MACE-MPA-0+D3(BJ) (machine-learned potential) gives triclinic Zn$_2$Ag$_3$CuSi$_2$S$_8$ (space group P1, No. 1) (-2% uniaxial strain along [010]) an average volume per atom of 19.8 Å³/atom.
MACE-MPA-0 (machine-learned potential) predicts that tetragonal Rh$_4$W (space group I4/mmm, No. 139) has a lowest ω$_{opt}$(Γ) (< 0 if imaginary) of 92.37 cm^-1.
DFT (r2SCAN) predicts that tetragonal Ga$_2$CoS$_4$ (space group I$\bar{4}$, No. 82) has a modulus of rigidity (G) of 31 GPa and an E-modulus of 78 GPa.
DFT (r2SCAN) gives an isolated Ge solute atom in monoclinic Pt$_{15}$GeB$_{16}$ (space group Cm, No. 8) (remark: with the Ge on B) a solution energy E$_{sol}$ of the solute of 0.99 eV, a dopant ΔH$_{sol}$ at saturation of 1.51 eV, a solute misfit volume ΔV of 9.4 Å³ and an E$_b$ (solute–vacancy) of 0.62 eV.
r²SCAN+rVV10 with HSE06 band edges predicts that Sn on Sb's site in Mg3Sb2 (space group P-3m1) has a trap level E$_t$ − E$_v$ (0/−1) of 0.01 eV and a trap depth E$_c$ − E$_t$ (0/−1) of 0.62 eV.
r²SCAN+rVV10 predicts that Sr$_3$SiO$_5$(101)/Cs$_2$O(0001) has a work of interfacial separation of 0.697 J m-2, a shortest distance across the interface of 2.41 angstrom and an interface dipole barrier of 2.76 eV.
mTASK gives monoclinic AlMg$_2$NaSeS$_3$ (space group Cm, No. 8) (+1% biaxial strain in the (010) plane) (remark: doubtful) a hole conductivity effective mass (directional harmonic mean) of 2.387 mₑ.
DFT (r2SCAN) gives inverse spinel Ga$_2$CuO$_4$ (space group P4$_1$22, No. 91) a modulus of rigidity (G) of 76.7 GPa, an E-modulus of 203 GPa, a Poisson's ratio σ of 0.33, a ρ of 6.19 g cm⁻³, a bulk modulus (K) of 191 GPa and a universal elastic anisotropy index of 0.85. In experiments on Ga2CuO4 (spinel, Fd-3m), the density is 6.17 g/cm³ (X-ray density).
r²SCAN+rVV10 gives monoclinic C$_{14}$H$_{10}$MnN$_6$Ni (space group C2/m, No. 12) an energy separation to the next valence band of the same spin of 0.29 eV.
DFT (r2SCAN) gives the nitrogen–oxygen anti-site defect pair in cubic Ti$_8$ON$_7$ (space group Fm$\bar{3}$m, No. 225) (charge: 0) an energy cost of swapping two nearby atoms of 0.07 eV.
r²SCAN+U predicts that tetragonal CrRaF$_4$ (space group I4/mcm, No. 140) has a formation energy of -3.40 eV per atom.
DFT (r2SCAN) predicts that orthorhombic V$_2$HgO$_6$ (space group Pbca, No. 61) has a shortest V–O bond length of 1.60 angstrom and a shortest Hg–O bond length of 2.06 angstrom.